Task: estimate the r2SCAN result for GaIrMgRh in F-43m.
Answer: reflectance dip wavelength 440 nm and dip reflectance 43 %